Compound & Space group & Theory & Remark & Result \\
\hline
Fe15Co & Pm-3m & PBE & - & magnetic moment 34.89 μB per formula unit \\
Y4HgTe3 & R-3m & r2SCAN+rVV10 & - & total spin moment 0.00 μB/formula unit \\
Ni2H & P-3m1 & r2SCAN & other calculations of this phase find no net moment & net magnetisation 0.71 μB per formula unit \\
CsMnScTe3 & Cmcm & r2SCAN & - & net magnetisation 0.00 μB per formula unit \\
CoMn(CO3)2 & P21/c & r2SCAN & - & total magnetic moment per formula unit 0.00 μB \\
W2AlB2 & P4/mbm & r2SCAN+rVV10 & - & net magnetisation 0.00 μB per formula unit \\
PbI2 & P-3m1 & LDA & - & magnetic moment 0.00 μB per formula unit \\
LaRh & Fm-3m & r2SCAN & - & net moment per formula unit 0.00 μB \\